[r2SCAN] CaY3Ir [P2_1/m, No. 11]: spontaneous magnetization = 0.039 T, P(EF) = 3 %
[HSE06] ordered Sr0.2Ca0.8S [C2/m, No. 12]: calculated Eg = 3.4 eV
[r2SCAN] B20 PtAl [P213]: modulus of rigidity = 83 GPa, elastic modulus = 219 GPa
[r²SCAN+DMFT at 600 K with a fixed double counting, paramagnetic] Mn2AlC [P6_3/mmc, No. 194], double counting: fixed, bands: r2scan, kelvin: 600: DMFT bandgap Eg in the PM phase = 0.0 eV, DMFT persistent local moment = 1.22 μB, DMFT local moment μ_loc (instantaneous) = 2.24 μB
[r²SCAN+rVV10] CuN4H12I4 [C2/m]: density = 3.39 g/cm³
[r2SCAN] Co2Ge [Pnma]: bulk modulus = 202 GPa
[r²SCAN shifted to the HSE06 gap + SOC] AcPaSi2O8 [I-4m2]: direct absorption onset at α = 1 μm⁻¹ = 3.98 eV, calculated blueshift of the absorption onset from the bandgap = 0.04 eV, direct absorption onset at α = 10 μm⁻¹ = 4.16 eV, α at 589 nm (direct transitions only) = 0.00 per μm, ideal solar cell efficiency η (thickness L = 0.5 μm, direct absorption) = 0.0 %
[linear response in r²SCAN] ScHf5C6 [P4/mmm, No. 123]: λep = 0.21
[r2SCAN] U2Co3Si5 [Ibam, No. 72]: uranium 6d occupation number per atom = 3.1, U 6d-band center vs. EF (occupied states) = -3.59 eV, uranium 5f occupation number per atom = 2.9, U 5f-band center vs. EF (occupied states) = -0.86 eV, cobalt 3d occupation number per atom = 8.0, Co 3d-band center vs. EF (occupied states) = -2.12 eV
[GW (G₀W₀@r²SCAN)] ordered Ba0.25Ca0.75O2 [P2/c, No. 13], start: r²SCAN: calculated Eg = 5.3 eV
[vdW-DF-C09] AuHg4 [I4/mmm, No. 139]: electronic density of states near the Fermi level (within about 0.2 eV) = 0.369 states/eV per atom
[r²SCAN+U] MgNiF5 [P2_1/c, No. 14]: TMF = 74 K, Curie–Weiss θ = -70 K
[r²SCAN+rVV10 shifted to the HSE06 gap] C16H14BrNO4 [P2_1, No. 4]: n∞ = 1.73, electronic dielectric constant = 2.98, n(589 nm) = 1.76, Δn (long-wavelength limit) = 0.053, birefringence at a wavelength of 589 nm = 0.057, Abbe no. = 35
[r2SCAN] Au7Sn [Fm-3m, No. 225], constrained to the Pt7Sn lattice: electron-phonon coupling constant λ = 0.302, electron mean free path at 300 K = 13.52 nm
[optB86b-vdW] InB4PSbAs3 [P1] (remark: doubtful: it includes the strain energy of another functional's geometry): energy of mixing ΔE_mix (reference states: InB4PSb4 and InB4PAs4, both in space group I-4) = 18.02 meV atom⁻¹
[r2SCAN] BaNi5Ge3 [Cmcm]: calculated Eg = 0.0 eV
[r2SCAN] Ba2GeO4 [P2_1/c, No. 14], at a temperature of 300 K: cubic anharmonicity of the forces at classical thermal amplitudes as a percentage of the harmonic term = 17, percent of heat-carrying phonon scattering due to four-phonon processes = 22, wave-like tunneling share of κL in percent = 39
[r2SCAN] Sr2ScAu4Ga3 [P-4m2, No. 115]: zz component of the Sr electric-field-gradient tensor in its principal axis system = 2.32 ×10²¹ V/m², asymmetry parameter η of the Sr EFG tensor = 0.48, absolute value of the nuclear quadrupole coupling constant of strontium = 17.1 MHz, highest ν_NQR(Sr) = 2.80 MHz, zz component of the Sc electric-field-gradient tensor in its principal axis system = 2.32 ×10²¹ V/m², asymmetry parameter η of the Sc EFG tensor = 0.00
[r²SCAN+rVV10] HgGe4Br8 [C2/m]: average QTAIM charge of Hg = 0.01 e, average QTAIM charge of Ge = 1.00 e, average QTAIM charge of Br = -0.50 e
[r2SCAN] YbPdZn [Pnma] (remark: metallic, and in good metals electrons carry most of the heat): B/G = 3.36, longitudinal sound velocity = 3.43 km/s, transverse acoustic velocity = 1.58 km/s, vm = 1.78 km/s, Debye temperature TD = 198 K, theoretical minimum κL = 0.51 W/(m K)
[PET-OMat-S (machine-learned potential)] Zn4NiCuGa2 [P4/mmm, No. 123]: heat of formation = 0.0 eV/atom
[HSE06] AlSb, Te-on-Sb substitution (Te_Sb) (remark: further charges may be stable): transition level ε(0/+) measured from the VBM = 1.73 eV, transition level ε(0/+) measured down from the CBM = 0.04 eV [observed: AlSb (F-43m): defect level below the conduction band 0.068 eV (for Te, donor); AlSb (zincblende, F-43m): defect level below the conduction band 0.07 eV (for Te, donor)]
[r2SCAN] Au3AsS3 [R3c, No. 161]: me* in the ab plane = 0.46 m₀, conduction-band effective mass along c = 0.34 m₀
[r2SCAN] Sr2Au2In [P4/mbm, No. 127]: average QTAIM charge of Sr = 1.38 e, average QTAIM charge of Au = -1.18 e, average QTAIM charge of In = -0.39 e
[SevenNet-0 (machine-learned potential)] Co8Mn3AlGa4 [Pm-3m, No. 221]: heat of formation = -0.3 eV/atom
[r2SCAN] Sr2TiNbO6 [I4/m, No. 87], +3% strain along [110], no Poisson relaxation: electronic density of states near the Fermi level (within about 0.2 eV) = 0.228 states/eV per atom, total energy per atom referenced to zero strain = 10.67 meV atom⁻¹, uniaxial stress σ (positive in tension) = 8.679 GPa
[r²SCAN+U+rVV10] MnAl2I2Br6 [C2/m, No. 12]: effective hole mass parallel to b = 3.4 m₀, hole effective mass at 15° from the a axis = 7.9 m₀, hole effective mass mh* at 15° from the (001) normal = 28 m₀
[SG4] W5Ta [P4/mmm, No. 123]: calculated Eg = 0.0 eV
[r2SCAN] BaZn2SbAs [P4/nmm]: volume = 24 Å³/atom
[r2SCAN] Ba2RuOF6 [Cc, No. 9]: electron effective mass mn* (density of states) = 6.0 m₀, effective DOS Nc (T = 300 K) = 3.7e+20 per cm³, gap to the next-higher conduction band = 0.00 eV, effective mass of a hole (m*h) = 0.17 m₀, hole DOS effective mass = 5.1 m₀, effective density of states in the valence band at 300 K = 2.9e+20 per cm³
[r2SCAN] IrSb2 [Pnnm, No. 58] (remark: metallic, and in good metals electrons carry most of the heat): B/G = 2.11, longitudinal sound velocity = 4.41 km/s, transverse acoustic velocity = 2.38 km/s, vm = 2.65 km/s, Debye temperature TD = 279 K, theoretical minimum κL = 0.64 W/(m K)
[r2SCAN] SrCaMg [P4/nmm, No. 129]: energy width ΔE of the hyperbolic window = 0.00 eV, avg. Im ε_inter for λ from 800 to 2500 nm = 27